Computed values

Within PBE+U, FeNi₆O₈ (iron nickel oxide) (space group No. 166) is found to have a volume of the conventional unit cell (hexagonal axes) of 446.8 Å³, a number of formula units Z of 3 and a volume per atom of 9.930 Å³. Within DFT-r2SCAN, Mg₂Pb₃S₃Se₂ (space group No. 166) is found to have a volume of the conventional unit cell (hexagonal axes, Z = 3) of 723.6 Å³. Within PET-OMat-S (machine-learned potential), alpha-molybdenum disilicide is found to have a volume of the conventional unit cell (Z = 2) of 81.38 Å³. Within DFT-r2SCAN, TaW₂Ge (tantalum tungsten germanide) (space group No. 129) is found to have a volume of the conventional unit cell (8 atoms) of 129.3 Å³ and a volume per atom of 16.16 Å³. the Sr-Pd-Au compound SrPdAu₄ (space group No. 187) was studied in HISS+SOC, where its volume of the conventional unit cell (Z = 1) equals 123.6 Å³. Within DFT-PBEsol, Sn₂Ge₂SSe₃ (space group No. 160) (remark: doubtful: it relaxed to a cell whose proportions differ from the given one's by over 8%) is found to have a volume of the conventional unit cell (hexagonal axes) of 561.1 Å³ and a number of atoms in the cell of 24. Within PBE+D3, forsterite (Mg2SiO4) (space group Pnma) is found to have a volume of the conventional unit cell (Z = 4) of 297.5 Å³. Hf₂Te₃ (hafnium telluride) (space group No. 11) was studied in DFT-r2SCAN, where its volume of the conventional unit cell (Z = 2) equals 284.7 Å³ and its volume per atom equals 28.47 Å³. TlInH (thallium indium hydride) (space group No. 1) was studied in r2SCAN+rVV10, where its volume of the conventional unit cell equals 142.0 Å³ and its number of atoms in the cell equals 6. Within DFT (LDA), LaYSb₂B₂N₂ (space group No. 99) is found to have a volume of the conventional unit cell (8 atoms) of 138.1 Å³. the Ca-Cu-Pd-Zn compound CaCu₃PdZn₂ (space group No. 42) was studied in DFT-PBEsol, where its volume of the conventional unit cell (Z = 4) equals 415.5 Å³. Ba₂Ta₅O₉ (barium tantalum oxide) (space group No. 123) was studied in DFT-r2SCAN, where its volume of the conventional unit cell (Z = 1) equals 212.3 Å³. Within DFT-r2SCAN, Na₂Ge₂O₅ (sodium digermanate) (space group No. 46) is found to have a volume of the conventional unit cell of 389.2 Å³ and a number of formula units Z of 4. Within r2SCAN+D4, Ag₂MgIn₄Te₄Se₄ (space group No. 111) is found to have a volume of the conventional unit cell (15 atoms) of 465.8 Å³ and a volume per atom of 31.05 Å³. tavorite-type LiCr(PO₄)F was studied in r2SCAN+rVV10, where its volume of the conventional unit cell equals 166.2 Å³ and its number of atoms in the cell equals 16. Within PET-OMat-S (machine-learned potential), YPS (space group No. 129) is found to have a volume of the conventional unit cell of 116.2 Å³, a number of formula units Z of 2 and a volume per atom of 19.37 Å³. the Rh-Pt-Al compound Rh₃PtAl₄ (space group No. 47) was studied in HSE12s, where its volume of the conventional unit cell equals 106.5 Å³ and its number of atoms in the cell equals 8. RbLaF₄ (rubidium lanthanum fluoride) (space group No. 166) was studied in DFT (LDA), where its volume of the conventional unit cell (hexagonal axes) equals 318.1 Å³ and its number of formula units Z equals 3. La₂TeS₂ (space group No. 70) was studied in DFT-PBEsol, where its volume of the conventional unit cell (80 atoms) equals 2687 Å³ and its volume per atom equals 33.59 Å³. Within DFT-PBE, InAlN₂ (indium aluminum nitride) (space group No. 8) is found to have a volume of the conventional unit cell of 210.4 Å³ and a number of formula units Z of 4. Within DFT-r2SCAN, Be₂GaPTe₂ (space group No. 156) is found to have a volume of the conventional unit cell of 130.7 Å³, a number of formula units Z of 1 and a volume per atom of 21.79 Å³. K₂ScTlI₆ (potassium scandium thallium iodide) (space group No. 146) was studied in PET-MAD-S 1.6+D3(BJ) (machine-learned potential), where its volume of the conventional unit cell (hexagonal axes) equals 2590 Å³ and its number of atoms in the cell equals 60. CdPb₃S₃Se (space group No. 47) was studied in PET-OMAD-S (machine-learned potential), where its volume of the conventional unit cell equals 199.0 Å³ and its number of atoms in the cell equals 8. Within DFT-r2SCAN, Li₃Ca₂SbO₆ (space group No. 12) is found to have a volume of the conventional unit cell (24 atoms) of 278.2 Å³ and a volume per atom of 11.59 Å³.